Simulation summary

compound, symmetry, case, theory, result
chalcopyrite cadmium tin diarsenide, -, uniaxially strained by +1% along [110], PBEsol, "energy relative to the unstrained cell 0.570 meV/atom; uniaxial stress, positive in tension 0.651 GPa"
In3Ga4SbAs6, Cm, "+2% (001) biaxial strain, out-of-plane dimension fixed", GFN1-xTB (tight binding), "energy relative to the unstrained cell 7.410 meV/atom; mean in-plane stress, positive in tension 2.301 GPa"
Zn4S2SeTe, Pm, -1.6% uniaxial strain along [100], Stillinger-Weber (force field), "energy relative to the unstrained cell 1.927 meV/atom; uniaxial stress, positive in tension -1.680 GPa"
Ba3SrNb2O9, P-3m1, (10-10) in-plane biaxial strain of -4.5%, PBEsol, "energy relative to the unstrained cell 33.13 meV/atom; mean in-plane stress, positive in tension -7.535 GPa"